Calculated properties

[optB88-vdW] cubic TaRu3 (space group Pm-3m): energy of formation = -0.21 eV per atom
[LDA] monoclinic TaVMoP3 (space group Cm) (remark: doubtful: it includes the strain energy of another functional's geometry): energy of formation = -0.87 eV per atom
[PBEsol] orthorhombic Nb2PtAl3 (space group Cmmm): energy of formation = -0.57 eV per atom
[r²SCAN] BaSrSn2 (space group Amm2): energy of formation = -0.81 eV per atom
[r²SCAN] orthorhombic GdMn12 (space group Imm2): energy of formation = -0.01 eV per atom
[r2SCAN+U] monoclinic NaCu3Ti2O6 (space group C2/m): energy of formation = -2.13 eV per atom
[r²SCAN] monoclinic Tl3In(AsO4)2 (space group C2/m): energy of formation = -1.35 eV per atom
[r²SCAN] CaGeO3 wollastonite (space group P-1): energy of formation = -2.52 eV per atom [observed: formation enthalpy = -1285.3 kJ/mol (triclinic, 298 K)]
[LDA] Te2O2I7Br (space group P1) (remark: doubtful: it includes the strain energy of another functional's geometry): energy of formation = -0.59 eV per atom
[r2SCAN+U] monoclinic K3Fe5(PO4)6 (space group C2/c): energy of formation = -2.32 eV per atom
[WC] Rb2K2OBr2 (space group I4/mmm) (remark: doubtful: it includes the strain energy of another functional's geometry): energy of formation = -1.53 eV per atom
[r2SCAN+rVV10] cubic K3TaPo4 (space group I-43m): energy of formation = -0.68 eV per atom
[r²SCAN] hexagonal SrGe2 (space group P63mc): energy of formation = -0.56 eV per atom
[r²SCAN] Rh2ZrSn (space group Pmmn): energy of formation = -0.81 eV per atom
[revTPSS] orthorhombic HfZrAu6 (space group Pmm2): energy of formation = -0.51 eV per atom
[r²SCAN] trigonal CaGa4As4 (space group P-3m1): energy of formation = -0.60 eV per atom